Simulation summary

We ran PBEsol+DMFT on LaCo [P63/mmc] (+0.5% (0001) biaxial strain) and found that its electronic heat capacity coefficient γ is 16.866 mJ/(mol K²).